Computed values

- ZrW8Al (P4/m): DFT (PBE) total magnetic moment 0.00 μB/formula unit
- monoclinic GeP: r2SCAN+rVV10 total magnetic moment 0.00 μB/formula unit
- Pu2SOF2 (P-4m2): DFT (PBEsol) (remark: another spin order may be lower) total magnetic moment 10.00 μB/formula unit
- LiCuMn3Se4 (P-42m): DFT (r2SCAN) total magnetic moment 0.00 μB/formula unit
- V11ReSi4 (I-42m): DFT (r2SCAN) total magnetic moment 0.00 μB/formula unit
- Ga24RhB7N32 (P1): hybrid DFT (HSE06) total magnetic moment 0.00 μB/formula unit
- SrNi4O8 (R-3m): DFT (PBEsol) (remark: other calculations of this phase find no net moment) total magnetic moment 1.93 μB/formula unit
- Rb4W4O13 (P4/mmm): DFT (r2SCAN) total magnetic moment 0.00 μB/formula unit
- Bi2VAlO6 (P4/mmm): vdW-DF2 (remark: another spin order may be lower) total magnetic moment 1.80 μB/formula unit
- MgZr3Os2 (P4/mmm): DFT (r2SCAN) total magnetic moment 0.00 μB/formula unit
- MoFe6Al5 (Immm): DFT (r2SCAN) total magnetic moment 0.00 μB/formula unit
- Sr(BF4)F (P2_1): DFT (r2SCAN) total magnetic moment 0.00 μB/formula unit
- CuIn2Ge2N5 (Pmmm): DFT (r2SCAN) (remark: the magnetic order is undecided) total magnetic moment 0.00 μB/formula unit
- Cr2N (P2_1/c): DFT (r2SCAN) total magnetic moment 0.00 μB/formula unit
- Am2Ru2O7 (Fd-3m): DFT (r2SCAN) total magnetic moment 10.00 μB/formula unit
- Ta2Al2C (P-3m1): DFT (r2SCAN) total magnetic moment 0.00 μB/formula unit
- TaRuCoAl (F-43m): optB88-vdW (remark: other calculations of this phase find no net moment) total magnetic moment 0.91 μB/formula unit
- Mn2RhIr (I4/mmm): DFT (r2SCAN) total magnetic moment 0.00 μB/formula unit
- LiCu3Tc6Te3S8 (R-3c): DFT (r2SCAN) total magnetic moment 0.00 μB/formula unit
- VNi6Zn5 (Cmmm): DFT (r2SCAN) total magnetic moment 0.00 μB/formula unit
- Ti5Sn3 (P63/mcm): DFT (r2SCAN) total magnetic moment 0.00 μB/formula unit
- Pd4Al (I4/m): DFT (r2SCAN) total magnetic moment 0.00 μB/formula unit
- Ca3Hg (Pnma): DFT (r2SCAN) (remark: the magnetic order is undecided) total magnetic moment 0.0 μB/formula unit
- Mg3WN4 (P6_3mc): hybrid DFT (HSE06) total magnetic moment 0.00 μB/formula unit